Q: What does r2SCAN+D3(BJ) give for HfTi2TaS2Te5Se (Pm)?
A: The volume of the conventional unit cell (12 atoms) is 309.8 Å³.

Q: What does r2SCAN+U give for FePO4 (Cmcm)?
A: The unit cell volume is 259.9 Å³ and the number of atoms in the cell is 24.

Q: What does HSE06 give for ordered Mo2Si0.25Ge0.75 (P422)?
A: The unit-cell volume is 178.5 Å³ and the number of atoms in the cell is 12.

Task: estimate the PBEsol result for Ba2VTaO6 (P4/mmm).
Answer: cell volume V (Z = 1) 130.5 Å³

Q: What does vdW-DF3-opt1 give for W2V2Ge3Si5 (P4mm)?
A: The conventional cell volume is 164.6 Å³, the number of formula units Z is 1 and the volume per atom is 13.72 Å³.

Task: estimate the PBEsol result for Li2BeSnSe4 (lithium beryllium tin selenide) (I-4).
Answer: volume of the conventional unit cell 364.5 Å³, number of formula units Z 2 and volume per atom 22.78 Å³

Q: What does HISS give for the La-Au-Zn-In compound LaAu4ZnIn (I-4m2)?
A: The cell volume (Z = 2) is 280.8 Å³.

Q: What does PBE give for the Al-Zn compound Al3Zn (Pm-3m)?
A: The cell volume V is 65.01 Å³, the number of formula units Z is 1 and the volume per atom is 16.25 Å³.